Computed values

r²SCAN+U run on Sr2Cu(OH)6 (strontium hexahydroxocuprate(II)) (space group P21/c) finished: average Bader volume of Sr = 16.2 Å^3, average Bader volume of Cu = 10.0 Å^3, average Bader volume of O = 14.7 Å^3, average Bader volume of H = 1.9 Å^3